DFT results

According to PBEsol, LaPbSbO$_{6}$ (space group P312) ((11-20) in-plane biaxial strain of +2%) has a lowest optical phonon frequency at Γ (imaginary shown as negative) of 91.52 cm^-1, an average electronic part of the relative permittivity of 4.519 and a polarization-averaged long-wavelength refractive index of 2.126. According to r2SCAN, BaRhPF (space group P4/nmm) has a Re(ε) at 633 nm of 9.1 and an imaginary relative permittivity (2nk) at 633 nm of 4.1. According to r2SCAN, Cr2HfS4 (space group C2/m) (at 300 K) (remark: metallic, and in good metals electrons carry most of the heat; the lattice part leaves out scattering by electrons, so may be too high) has a phononic part of the thermal conductivity of 3.1 W/m·K, a lattice contribution to thermal conductivity in the isotopically pure limit of 3.1 W/m·K, a lattice thermal conductivity at a crystallite size of 100 nm of 2.1 W/m·K, a lattice thermal diffusivity of 1.5 mm²/s, a constant-volume volumetric heat capacity ρc_v of 2.05 MJ/(m³ K) and an anharmonic phonon linewidth as a percentage of phonon frequency (weighted by heat capacity) of 2.8. At the r2SCAN level, LaAgSi (space group P6$_{3}$mc) shows an unscreened Drude plasma frequency ħω_p of 1.86 eV, a lowest unscreened intraband plasma energy over electric-field directions of 0.94 eV, an energy of the lowest plasmon mode of 12.74 eV, a total solar absorptance of an opaque surface of 50 %, a daylight transmittance of a 10 nm film of 34 % and a width of the hyperbolic frequency range of 0.03 eV. At the r2SCAN level, CsZn₂In₂F₇ (space group No. 155) shows a volume of 20.4 Å^3/atom. According to HSE12s, YCuNiB$_{2}$C (space group I-4m2) has a calculated energy gap of 0.00 eV. According to r2SCAN+rVV10 shifted to the HSE06 gap, CsAlP2Se3S4 (space group C2) has a long-wavelength limit of the optical refractive index n$_{∞}$ of 2.26, an electronic contribution to the dielectric constant of 5.11, a RI at 589 nm of 2.38, a long-wavelength Δn of 0.195, an optical birefringence at 589 nm of 0.257 and an Abbe value of 13. At the r2SCAN level, LaCu2Ge2 (space group P4/nmm) shows a plasma frequency ω$_{p}$ of 4.46 eV, a Fermi velocity v$_{F}$ (rms) of 6.24 ×10⁵ m/s, a figure of merit ρ$_{0λ}$ of 16.4 ×10⁻¹⁶ Ω m², an ω$_{p}$,min of 3.79 eV, a maximum Drude plasma frequency of 4.76 eV and a ρλ product along the best axis of 14.4 ×10⁻¹⁶ Ω m². According to r2SCAN, Hf$_{2}$NiCu$_{3}$ (space group P4mm) has a mean atoms-in-molecules (AIM) charge on Hf of 1.49 e, a mean atoms-in-molecules (AIM) charge on Ni of -0.88 e and a mean atoms-in-molecules (AIM) charge on Cu of -0.70 e. According to r2SCAN+rVV10, SiC$_{2}$N$_{4}$ (100) [Pn-3m] covered by RbCl (100) [Fm-3m] has a work of separation per unit area of 0.690 J m⁻², a minimum interfacial distance of 2.15 angstrom and a potential step due to the interface dipole of -2.73 eV. According to MACE-MPA-0 (machine-learned potential), Ba4Ni (space group Pm-3m) has a volume of 51.5 Å^3/atom. According to r2SCAN+rVV10, amorphous germanium-silicon-selenium (43 at.% Ge, 20 at.% Si and 37 at.% Se) (remark: a learned potential made the glass) has a volumetric mass density of 4.28 g/cm³.